First-principles data

| compound | space group | case | functional | remark | NH3 dissociation barrier relative to the adsorbed molecule at the r2SCAN level [eV] | ETS(NH3 dissociation, r²SCAN) [eV] |
|---|---|---|---|---|---|---|
| ErCoSi | Pnma | (101) face | r²SCAN | on (101), N next to Er, H to Co and Er | 0.50 | -0.514 |